tetragonal Cs2I6InLu in #123
functional: GGA-PBEsol
unit-cell volume: 466.4 Å³
number of formula units Z: 1
volume per atom: 46.64 Å³